DFT results

Within r2SCAN+rVV10, TlGaOS [Pca21] is found to have a ⟨q_Bader⟩(Tl) of 0.55 e, a ⟨q_Bader⟩(Ga) of 1.75 e, a ⟨q_Bader⟩(O) of -1.33 e and a ⟨q_Bader⟩(S) of -0.97 e.

Within r2SCAN meta-GGA, Sr2AlGe3 [Pnma] is found to have an intraband plasma frequency of 2.12 eV, a root-mean-square Fermi velocity of 4.55 ×10⁵ m/s, a bulk resistivity × electron mean free path of 55.3 ×10⁻¹⁶ Ω m², a minimum unscreened plasma frequency of 0.89 eV, a max. plasma freq. of 2.73 eV and a best-axis ρλ of 35.8 ×10⁻¹⁶ Ω m².